When hexagonal Au6BaSr2 (space group No. 191) is calculated with r2SCAN meta-GGA, the average Ba Bader charge is 1.36 e, the average Sr Bader charge is 1.48 e and the average Au Bader charge is -0.72 e.

When monoclinic CaMg2Sr8 (space group No. 12) is calculated with r2SCAN meta-GGA, the average Sr Bader charge is 0.75 e, the average Ca Bader charge is -1.41 e and the average Mg Bader charge is -2.29 e.

We ran r2SCAN+rVV10 on triclinic CI5La3 (space group No. 2) and found that its average La Bader charge is 1.62 e, its average C Bader charge is -1.42 e and its average I Bader charge is -0.69 e.

When monoclinic CoO4Sr2 (space group No. 14) is calculated with r2SCAN+U, the average Sr Bader charge is 1.62 e, the average Co Bader charge is 1.67 e and the average O Bader charge is -1.23 e.

When tetragonal La2Ni3Sn4Zn (space group No. 115) is calculated with r2SCAN meta-GGA, the average La Bader charge is 1.51 e, the average Ni Bader charge is -0.62 e, the average Zn Bader charge is -0.11 e and the average Sn Bader charge is -0.26 e.

When Na2Mg(CO3)2 (space group R-3) is calculated with r2SCAN meta-GGA, the average Na Bader charge is 0.89 e, the average Mg Bader charge is 1.78 e, the average C Bader charge is 2.38 e and the average O Bader charge is -1.39 e.

We ran r2SCAN meta-GGA on rhombohedral B6Ba7O18Ti (space group No. 148) and found that its average Ba Bader charge is 1.63 e, its average Ti Bader charge is 2.40 e, its average B Bader charge is 2.39 e and its average O Bader charge is -1.56 e.

We ran r2SCAN meta-GGA on tetragonal AuRh2Zr3 (space group No. 123) and found that its average Zr Bader charge is 1.56 e, its average Rh Bader charge is -1.61 e and its average Au Bader charge is -1.46 e.

When tetragonal Nb14RuTa (space group No. 123) is calculated with r2SCAN meta-GGA, the average Ta Bader charge is -0.18 e, the average Nb Bader charge is 0.12 e and the average Ru Bader charge is -1.45 e.

We ran r2SCAN meta-GGA on cubic CaNi4Sb12 (space group No. 204) and found that its average Ca Bader charge is 1.40 e, its average Ni Bader charge is -0.24 e and its average Sb Bader charge is -0.04 e.

When tetragonal Ca2Mn6ScSi6 (space group No. 139) is calculated with r2SCAN meta-GGA, the average Ca Bader charge is 1.38 e, the average Sc Bader charge is 1.61 e, the average Mn Bader charge is 0.32 e and the average Si Bader charge is -1.05 e.

When monoclinic Cl5Na (space group No. 8) is calculated with r2SCAN+rVV10, the average Na Bader charge is 0.89 e and the average Cl Bader charge is -0.18 e.